Q: What does DFT (r2SCAN) give for TaNi6Cu in P-6m2?
A: The unit cell volume is 90.90 Å³ and the number of formula units Z is 1.

Task: estimate the DFT (r2SCAN) result for anatase HfO2.
Answer: unit cell volume (Z = 4) 168.1 Å³

Task: estimate the DFT (r2SCAN) result for AuInS2 in P2/c.
Answer: unit-cell volume 181.0 Å³ and number of atoms in the cell 8

Q: What does DFT-PBEsol give for orthorhombic WRu in Pmma, orthorhombic?
A: The volume of the conventional unit cell is 58.15 Å³ and the number of atoms in the cell is 4.

Task: estimate the r2SCAN-L result for Ta2FeCu in P4/mmm.
Answer: cell volume V (4 atoms) 59.11 Å³ and volume per atom 14.78 Å³

Q: What does rev-vdW-DF2 give for trigonal Sn2Si4C3Ge3 in P3m1, trigonal?
A: The unit cell volume (12 atoms) is 209.9 Å³ and the volume per atom is 17.49 Å³.

Q: What does r2SCAN+rVV10 give for hexagonal Y5Ge3 in P6_3/mcm, hexagonal?
A: The unit cell volume (Z = 2) is 398.6 Å³.

Q: What does MACE-MPA-0 (machine-learned potential) give for Mn3Cr8Si5 in Pm-3m?
A: The unit cell volume is 180.8 Å³ and the number of formula units Z is 1.